* Zr2Br3Cl (Pmn21): r2SCAN+rVV10 average Bader charge of Zr 1.37 e, average Bader charge of Br -0.66 e, average Bader charge of Cl -0.75 e
* Ca3Mg2Cu2Sb4 (P-3m1): r2SCAN+rVV10 average Bader charge of Ca 1.43 e, average Bader charge of Mg 1.56 e, average Bader charge of Cu -0.24 e, average Bader charge of Sb -1.73 e
* La4Pt2Ga5 (P2/m): r²SCAN average Bader charge of La 1.41 e, average Bader charge of Pt -1.38 e, average Bader charge of Ga -0.58 e
* LaBi3Ni4O12 (P1): r2SCAN+U average Bader charge of La 2.17 e, average Bader charge of Bi 2.29 e, average Bader charge of Ni 1.32 e, average Bader charge of O -1.19 e